Calculated properties

formula & symmetry & case & functional & result \\
\hline
SrScSi$_4$N$_7$ & P6$_3$mc, #186 & at 300 K & r2SCAN meta-GGA & phonon frequency below which 50% of the heat is carried for a grain size of 100 nm 174 cm⁻¹; phonon frequency below which 90% of the heat is carried for a grain size of 100 nm 416 cm⁻¹ \\
Na$_2$MgCo$_3$O$_8$ & C2/m, #12 & - & r2SCAN+U shifted to the HSE06 gap & 589 nm index of refraction with vibration direction nearly normal to (001) 2.19; refractive index n at 3° from [100] (λ = 589 nm) 2.68; refractive index for 589 nm light polarised parallel to the b-axis 2.76 \\
Na$_2$Se$_2$O$_7$ & Fdd2, #43 & - & HSE06 hybrid DFT & volume 14.9 Å^3/atom \\
ordered Rb$_{0.5}$Li$_{0.5}$NpTe$_2$ & Cmcm, #63 & - & r2SCAN+rVV10 & Li–Te nearest-neighbor distance 2.71 angstrom; Np–Te nearest-neighbor distance 3.14 angstrom; Rb–Te nearest-neighbor distance 3.57 angstrom \\